Simulation summary

## Sr₃SeS₂ (space group P-3m1, no. 164)
r²SCAN results
hole effective mass m_h* harmonically averaged over directions: 0.591 m_e

## InTlF6 (space group P-3)
r²SCAN results
remark: doubtful: it relaxed to a cell whose proportions differ from the given one's by over 8%
hole effective mass m_h* harmonically averaged over directions: 3.092 m_e
energy relative to the R-3 ordering: -2.075 meV atom⁻¹

## CsBiTe₂ (space group R3m, no. 160)
HSE06 results
remark: doubtful
hole effective mass m_h* harmonically averaged over directions: 1.725 m_e

## MgGa₂PbN₄ (space group Pmm2, no. 25)
r²SCAN results
remark: doubtful
hole effective mass m_h* harmonically averaged over directions: 1.230 m_e

## AgGaSO (space group Pc, no. 7), P1 order with 50% unlike pairs
r²SCAN+D4 results
hole effective mass m_h* harmonically averaged over directions: 1.712 m_e
median photon energy hν for optical transitions: 6.237 eV

## RbCaRhF₆ (space group F-43m, no. 216)
PBEsol results
remark: doubtful
hole effective mass m_h* harmonically averaged over directions: 4.708 m_e

## ScTiTaO₆ (space group P-31c, no. 163)
r²SCAN results
hole effective mass m_h* harmonically averaged over directions: 1.195 m_e
polycrystalline shear modulus in the Voigt-Reuss-Hill approximation: 96.66 GPa
Young's modulus (Voigt–Reuss–Hill average): 247.6 GPa
C11: 373.9 GPa
C12: 164.7 GPa

## MgZn₄SSe₄ (space group R3m, no. 160)
PBEsol+U results
hole effective mass m_h* harmonically averaged over directions: 0.342 m_e